LiMnNi2 [Fm-3m] / r2SCAN meta-GGA / largest local moment: 3.46 μB / magnetisation μ0M: 1.16 T / unsigned degree of spin polarisation at EF: 19 % / energy of the lowest non-ferromagnetic order relative to the ferromagnetic state: 78 meV per magnetic atom
ferroelectric sodium nitrite, under biaxial strain of +1% in the (010) plane, other dimensions fixed / r2SCAN meta-GGA (remark: doubtful) / hole eff. mass (directional harmonic avg.): 9.060 m0